{"compound": "Ba2Ag5AmS6", "space_group": "C2/m, No. 12", "method": "r2SCAN meta-GGA", "occupied Am 5f band center relative to the Fermi level [eV]": -1.06, "number of electrons in occupied 3p states per S atom": 5.0, "occupied S 3p band center relative to the Fermi level [eV]": -2.84}
{"compound": "Y2Hf2N3", "space_group": "R-3m, No. 166", "method": "r2SCAN meta-GGA", "K0 [GPa]": 180}
{"compound": "CaCuP", "space_group": "P-6m2, No. 187", "method": "r2SCAN meta-GGA", "K0 [GPa]": 81}
{"compound": "MgNH", "space_group": "P6/m", "system": "Si on N's site, site 6k at 0.08 0.35 0.5", "method": "r²SCAN with HSE06 band edges", "remark": "further charges may be stable", "number of unpaired spins in charge state +3": 0.00, "number of unpaired spins in charge state +1": 0.00, "number of unpaired spins in charge state 0": 1, "number of unpaired spins in charge state -1": 0.00}
{"compound": "TiVTc2(210) surface", "space_group": "Fm-3m, No. 225", "method": "r2SCAN meta-GGA", "work function [eV]": 4.03}
{"compound": "KAsH", "space_group": "C2/m", "method": "HSE06 hybrid DFT", "theoretical bandgap energy [eV]": 0.85}
{"compound": "rock-salt MgSe", "space_group": "Fm-3m", "system": "F on Se's site", "method": "r²SCAN with HSE06 band edges", "donor level (+/0) above Ev [eV]": 2.64, "donor level (+/0) below Ec [eV]": 0.01}
{"compound": "La5SbSe4", "space_group": "Immm, No. 71", "method": "r²SCAN+rVV10", "spectral position of the reflectivity minimum [nm]": 670, "reflectivity at the bottom of the spectral dip [%]": 17}
{"compound": "CdSb-type zinc monoarsenide", "system": "S-for-As substitution, at the chemical potential limit most favorable to the defect", "method": "r²SCAN with HSE06 band edges", "defect formation energy ΔHD,q (q = +1, EF = EV) [eV]": 1.19, "defect formation energy ΔHD,q (q = 0, EF = EV) [eV]": 1.93, "defect formation energy ΔHD,q (q = -1, EF = EV) [eV]": 2.33}
{"compound": "Sc2Ag3Ga2", "space_group": "Cmmm, No. 65", "method": "r2SCAN meta-GGA", "Ga quadrupolar coupling constant CQ (absolute value) [MHz]": 14.4, "highest Ga NQR frequency [MHz]": 7.41}
{"compound": "dipotassium peroxide", "space_group": "Immm, No. 71", "method": "r2SCAN meta-GGA", "me* (DOS) [m₀]": 1.3, "effective density of states in the conduction band at 300 K [cm^-3]": 3.6e+19, "energy separation to the next conduction band [eV]": 2.05, "hole effective mass mp* [m₀]": 5.4, "m*_DOS,h [m₀]": 6.9, "valence band effective density of states Nv at 300 K [cm^-3]": 4.5e+20}
{"compound": "copper thiochromite", "space_group": "Pnma, No. 62", "method": "r2SCAN meta-GGA", "principal EFG component Vzz at the Cu site [×10²¹ V/m²]": 3.56, "Cu quadrupolar asymmetry parameter ηQ": 0.96, "Cu quadrupolar coupling constant CQ (absolute value) [MHz]": 18.9, "highest Cu NQR frequency [MHz]": 10.8}